[WC] BeGaPt2 (space group Fm-3m, cubic): conventional cell volume = 212.3 Å³, number of atoms in the cell = 16, volume per atom = 13.27 Å³
[r2SCAN] Br6TeZr2 (space group C2/m, monoclinic): volume of the conventional unit cell = 1255 Å³, number of formula units Z = 4
[LDA] Co2AgGe4 (space group R-3m): volume of the unit cell (hexagonal axes, 21 atoms) = 315.2 Å³
[r2SCAN] Br2CsCu (space group I-42d, tetragonal): cell volume (Z = 4) = 517.3 Å³
[r2SCAN] AlCo3NiSi3 (space group R3, rhombohedral): conventional cell volume (hexagonal axes, 24 atoms) = 261.4 Å³
[MACE-MPA-0 (machine-learned potential)] Li4MgO4Pb (space group C2/m, monoclinic): cell volume = 242.9 Å³, number of formula units Z = 2, volume per atom = 12.15 Å³
[PBEsol] HgMgSe3Zn (space group P3m1, trigonal): unit-cell volume (Z = 1) = 123.8 Å³
[r2SCAN] CuLa2O5Y (space group P21/m, monoclinic): volume of the conventional unit cell = 288.4 Å³, number of atoms in the cell = 18
[PBEsol] Ga2InPSb2 (space group P3m1, trigonal): unit cell volume (Z = 1) = 165.3 Å³
[r²SCAN+rVV10] AlOCl (space group Pmmn): unit-cell volume = 88.32 Å³, number of formula units Z = 2
[PET-OMAD-S (machine-learned potential)] Pb2Se2SnTe (space group Cm, monoclinic): unit cell volume (Z = 4) = 704.1 Å³
[AM05] LaIrGa3 (space group I4mm): cell volume V = 193.8 Å³, number of atoms in the cell = 10, volume per atom = 19.38 Å³
[rev-vdW-DF2] BaSn2As2 (space group R-3m): unit cell volume (hexagonal axes) = 446.6 Å³, number of formula units Z = 3
[PET-MAD-S 1.6 (machine-learned potential)] Al2AsGaP2 (space group I-4m2, tetragonal): unit cell volume = 254.4 Å³, number of atoms in the cell = 12
[r2SCAN] Al6Mo (space group Cmcm, orthorhombic): unit-cell volume (Z = 4) = 465.1 Å³
[optB88-vdW] lithium bismuthate (LiBiO3) (space group R-3, rhombohedral): cell volume (hexagonal axes) = 391.8 Å³, number of atoms in the cell = 30
[LDA] F2OSn2 (space group C2/m, monoclinic): unit cell volume (20 atoms) = 343.5 Å³
[B3PW91] H5K2N (space group Cm, monoclinic): volume of the conventional unit cell (16 atoms) = 265.1 Å³
[r2SCAN] Rh3Sn2Bi (space group P6/mmm): cell volume V (6 atoms) = 119.4 Å³
[LDA] PbSnTe2 (space group R3m, rhombohedral): cell volume (hexagonal axes, 12 atoms) = 389.1 Å³
[PBEsol] MoPt2W (space group Pm, monoclinic): volume of the conventional unit cell = 120.5 Å³, number of formula units Z = 2
[r2SCAN] V2C (space group P-31m): unit cell volume (9 atoms) = 97.23 Å³, volume per atom = 10.80 Å³
[HSE06] strontium squarate (SrC4O4) (space group I41/amd, tetragonal): cell volume (36 atoms) = 548.4 Å³
[PBEsol] Ta4AlGe (space group I422): cell volume V (12 atoms) = 199.2 Å³